Computed values

1. BaCaIn2Bi4 (Imma): PET-OMAD-S (machine-learned potential) ΔEf -0.4 eV/atom